First-principles data

Ca1 La1 Pd6 (space group No. 187) / r²SCAN / energy above the convex hull: 63 meV per atom / cohesive energy per atom: 4.47 eV/atom / N(EF): 0.35 per eV per atom / Sommerfeld parameter γ from the bare DOS at EF: 6.48 mJ/(mol K²) / theoretical density: 9.40 g cm⁻³
Cu1 Zr3 (space group No. 63) / r²SCAN / energy above the convex hull: 44 meV per atom / cohesive energy per atom: 5.29 eV/atom / N(EF): 1.11 per eV per atom / Sommerfeld parameter γ from the bare DOS at EF: 10.52 mJ/(mol K²) / theoretical density: 6.85 g cm⁻³
Fe2 Ge2 Sr1 (space group No. 12) / r²SCAN / energy above the convex hull: 91 meV per atom / cohesive energy per atom: 4.04 eV/atom / N(EF): 0.38 per eV per atom / Sommerfeld parameter γ from the bare DOS at EF: 4.50 mJ/(mol K²) / theoretical density: 6.13 g cm⁻³
Hf3 Mg2 N6 Sc1 (space group No. 12) / r²SCAN / energy above the convex hull: 14 meV per atom / cohesive energy per atom: 6.42 eV/atom / N(EF): 0.11 per eV per atom / Sommerfeld parameter γ from the bare DOS at EF: 3.2 mJ/(mol K²) / theoretical density: 8.75 g cm⁻³ / formation energy with SOC: -1.810 eV/atom
V3Pd12Al (space group P4/mmm) / r²SCAN / energy above the convex hull: 4 meV per atom / cohesive energy per atom: 4.54 eV/atom / N(EF): 0.70 per eV per atom / Sommerfeld parameter γ from the bare DOS at EF: 26.6 mJ/(mol K²) / theoretical density: 10.38 g cm⁻³
In3 Mg12 Sn1 (space group No. 123) / r²SCAN / energy above the convex hull: 14 meV per atom / cohesive energy per atom: 2.05 eV/atom / N(EF): 0.38 per eV per atom / Sommerfeld parameter γ from the bare DOS at EF: 14.4 mJ/(mol K²) / theoretical density: 3.53 g cm⁻³ / formation energy with SOC: -0.120 eV/atom
Nb1 Rh1 (space group No. 51) / r²SCAN / energy above the convex hull: 6 meV per atom / cohesive energy per atom: 6.38 eV/atom / N(EF): 0.83 per eV per atom / Sommerfeld parameter γ from the bare DOS at EF: 3.90 mJ/(mol K²) / theoretical density: 10.39 g cm⁻³
HfCo3Al2 (space group P-3m1) / r²SCAN / energy above the convex hull: 40 meV per atom / cohesive energy per atom: 5.13 eV/atom / N(EF): 0.26 per eV per atom / Sommerfeld parameter γ from the bare DOS at EF: 3.72 mJ/(mol K²) / theoretical density: 8.74 g cm⁻³ / formation energy with SOC: -0.512 eV/atom
Cu1 Ge1 Zr1 (space group No. 139) / r²SCAN / energy above the convex hull: 0.0 meV per atom / cohesive energy per atom: 5.13 eV/atom / N(EF): 0.27 per eV per atom / Sommerfeld parameter γ from the bare DOS at EF: 1.89 mJ/(mol K²) / theoretical density: 7.71 g cm⁻³
C1 Mg1 Mn2 Ru1 (space group No. 123) / r²SCAN / energy above the convex hull: 0.0 meV per atom / cohesive energy per atom: 4.53 eV/atom / N(EF): 0.31 per eV per atom / Sommerfeld parameter γ from the bare DOS at EF: 3.70 mJ/(mol K²) / theoretical density: 6.24 g cm⁻³
B13 N2 (space group No. 12) / r²SCAN / energy above the convex hull: 103 meV per atom / cohesive energy per atom: 6.27 eV/atom / N(EF): 0.05 per eV per atom / Sommerfeld parameter γ from the bare DOS at EF: 1.6 mJ/(mol K²) / theoretical density: 2.63 g cm⁻³; vs experimental value: B13 N2 (R-3m): density 2.666 g/cm³
C1 Ga2 Ru2 Y2 (space group No. 12) / r²SCAN / energy above the convex hull: 0.0 meV per atom / cohesive energy per atom: 5.53 eV/atom / N(EF): 0.38 per eV per atom / Sommerfeld parameter γ from the bare DOS at EF: 6.30 mJ/(mol K²) / theoretical density: 7.11 g cm⁻³
Ba2 Ir1 Sr1 (space group No. 71) / r2SCAN+rVV10 / energy above the convex hull: 30 meV per atom / cohesive energy per atom: 3.67 eV/atom / N(EF): 0.67 per eV per atom / Sommerfeld parameter γ from the bare DOS at EF: 6.32 mJ/(mol K²) / theoretical density: 5.09 g cm⁻³ / formation energy with SOC: -0.133 eV/atom
Al1 Ru1 Ti6 (space group No. 12) / r²SCAN / energy above the convex hull: 70 meV per atom / cohesive energy per atom: 5.04 eV/atom / N(EF): 0.92 per eV per atom / Sommerfeld parameter γ from the bare DOS at EF: 17.44 mJ/(mol K²) / theoretical density: 5.32 g cm⁻³
Hf2 In3 N3 Zr4 (space group No. 15) / r²SCAN / energy above the convex hull: 0.0 meV per atom / cohesive energy per atom: 5.95 eV/atom / N(EF): 0.38 per eV per atom / Sommerfeld parameter γ from the bare DOS at EF: 10.9 mJ/(mol K²) / theoretical density: 8.90 g cm⁻³ / formation energy with SOC: -1.199 eV/atom
Al3 Ge2 Rh1 Sc1 Y2 (space group No. 38) / r²SCAN / energy above the convex hull: 6 meV per atom / cohesive energy per atom: 4.97 eV/atom / N(EF): 0.28 per eV per atom / Sommerfeld parameter γ from the bare DOS at EF: 5.94 mJ/(mol K²) / theoretical density: 5.39 g cm⁻³